r2SCAN meta-GGA predicts that hexagonal Ca₅GaAl₄Si₅ (space group P6̄m2) has a field gradient Vzz (Ga) of 2.71 ×10²¹ V/m², a field gradient's asymmetry (Ga) of 0.00, a quadrupole coupling size (Ga) of 11.2 MHz and a highest NQR line (Ga) of 5.61 MHz.